Compound; Symmetry; Theory; Result; expt.
Cs3MnI5; I4/mcm; r2SCAN+U+rVV10; "distance to the convex hull 0.0 meV per atom; ρ_calc 4.34 g/cm3; formation energy per atom including spin-orbit coupling -1.485 eV/atom"; -
C16H19BrO3S; P-1; r2SCAN+rVV10; "distance to the convex hull 164 meV per atom; energy of cohesion 4.72 eV/atom; ρ_calc 1.68 g/cm3"; -
K(O2)F2; C2/m; r2SCAN+rVV10; "distance to the convex hull 54 meV per atom; energy of cohesion 2.91 eV/atom; ρ_calc 2.27 g/cm3"; -
Rb2SrPbF6; Fm-3m; r2SCAN; "distance to the convex hull 79 meV per atom; energy of cohesion 4.26 eV/atom; ρ_calc 4.46 g/cm3; formation energy per atom including spin-orbit coupling -3.087 eV/atom"; -
Ca4Mg4O(PO4)4F3; C2; r2SCAN; "distance to the convex hull 38 meV per atom; energy of cohesion 5.59 eV/atom; ρ_calc 3.21 g/cm3"; -
GaGeMoO6; P42nm; r2SCAN+U; "distance to the convex hull 6 meV per atom; ρ_calc 6.10 g/cm3"; -
Cs2Tl2IrO4; C2/m; r2SCAN+rVV10; "distance to the convex hull 51 meV per atom; energy of cohesion 3.88 eV/atom; ρ_calc 7.66 g/cm3; formation energy per atom including spin-orbit coupling -1.047 eV/atom"; -
LaUCd2Sb2O2; P4mm; r2SCAN; "distance to the convex hull 94 meV per atom; energy of cohesion 4.50 eV/atom; ρ_calc 8.09 g/cm3; formation energy per atom including spin-orbit coupling -1.672 eV/atom"; -
YInSe2; R-3m; r2SCAN+rVV10; "distance to the convex hull 33 meV per atom; energy of cohesion 4.60 eV/atom; ρ_calc 5.36 g/cm3"; -
Li4Er3TmS8; R-3m; r2SCAN; "distance to the convex hull 0.0 meV per atom; ρ_calc 4.99 g/cm3"; -
RbBiSnBr6; P312; r2SCAN+rVV10; "distance to the convex hull 44 meV per atom; energy of cohesion 2.82 eV/atom; ρ_calc 4.23 g/cm3; formation energy per atom including spin-orbit coupling -1.021 eV/atom"; -
InI2; Pnna; r2SCAN+rVV10; "distance to the convex hull 5 meV per atom; energy of cohesion 2.43 eV/atom; ρ_calc 4.83 g/cm3; formation energy per atom including spin-orbit coupling -0.570 eV/atom"; density 4.71 g/cm³ (298 K)
Ba2PbF8; Cm; r2SCAN; "distance to the convex hull 45 meV per atom; energy of cohesion 4.55 eV/atom; ρ_calc 6.13 g/cm3; formation energy per atom including spin-orbit coupling -3.260 eV/atom"; -
Sr3Lu4O9; R32; r2SCAN; "distance to the convex hull 68 meV per atom; energy of cohesion 6.50 eV/atom; ρ_calc 7.50 g/cm3"; -
Co2Ti3Sb(PO4)6; P1; r2SCAN+U; "distance to the convex hull 58 meV per atom; ρ_calc 3.55 g/cm3; formation energy per atom including spin-orbit coupling -2.485 eV/atom"; -
BaCe2CoS5; I4/mcm; r2SCAN; "distance to the convex hull 0.0 meV per atom; energy of cohesion 5.30 eV/atom; ρ_calc 5.01 g/cm3"; -